DFT results

ordered In0.25Al0.75As in #215, As antisite on the In site, defect formation energy minimized over growth conditions by r2SCAN with HSE06 band edges -> defect formation enthalpy with the Fermi energy at midgap 1.42 eV
As2CdMg2 in #156 by r2SCAN shifted to the HSE06 gap -> no(589 nm) 3.96, real part of the refractive index for E ∥ c at 589 nm 4.36